DFT results

FeZn₂ in Pnma by MACE-MPA-0 (machine-learned potential) => cell volume (12 atoms) 159.5 Å³, volume per atom 13.29 Å³
tantalum nitride in P6₃/mmc by GGA-PBEsol => unit cell volume (4 atoms) 41.86 Å³, volume per atom 10.47 Å³
NbO-type tungsten mononitride by r2SCAN meta-GGA => unit-cell volume 68.94 Å³, number of formula units Z 3, volume per atom 11.49 Å³
SmOsGe₃ in I4mm by r2SCAN meta-GGA => unit cell volume (10 atoms) 198.0 Å³
Pt₅Te₆ in P-31c by r2SCAN+D4 => unit cell volume (Z = 2) 508.4 Å³, volume per atom 23.11 Å³
Pd2InSn in Pmmm by r2SCAN meta-GGA => unit cell volume (16 atoms) 295.4 Å³
strontium lanthanum aluminate in I4mm by PET-OMat-S (machine-learned potential) => conventional cell volume 181.0 Å³, number of formula units Z 2, volume per atom 12.93 Å³
GaAl3Sb3As in Pmm2 by GGA-PBEsol => unit cell volume 219.3 Å³, number of formula units Z 1
Th(UO₂)₆(SO₄)₈ in Fm-3 by r2SCAN meta-GGA => cell volume (236 atoms) 4859 Å³
ZrCr₂SiC₄ in P3m1 by MS-PBEl => unit cell volume 92.60 Å³, number of atoms in the cell 8
Pt3Ag2 in P-3m1 by r2SCAN+SOC => cell volume (5 atoms) 79.49 Å³, volume per atom 15.90 Å³
Mg₃ZnS₄ in P-43m by GGA-PBEsol => cell volume 173.4 Å³, number of formula units Z 1, volume per atom 21.68 Å³
Mg4RhPt in C2/m by r2SCAN meta-GGA => cell volume V (12 atoms) 206.5 Å³
Rb₂K₄CdP₂Te in R-3m by r2SCAN meta-GGA => unit cell volume (hexagonal axes) 1218 Å³, number of formula units Z 3
Hf₄AlSnC₂ in P-6m2 by PET-OMAD-S (machine-learned potential) => cell volume V 133.0 Å³, number of formula units Z 1, volume per atom 16.63 Å³
AlLa2Y in P4/mmm by optB88-vdW => volume of the conventional unit cell 121.3 Å³, number of formula units Z 1, volume per atom 30.33 Å³